DFT results

PBEsol gives ZrLi2KCsTe4 in P2 a cell volume V of 315.7 Å³, a number of formula units Z of 1 and a volume per atom of 35.08 Å³.